Zn2SeS (space group P-4m2), 1/1 superlattice by TM -> hole mass (harmonic mean over directions) 0.332 m_e
CaEu2V2O8 (space group R-3m) by r²SCAN -> energy above hull 26 meV/atom, cohesive energy 6.05 eV/atom, density 5.46 g/cm³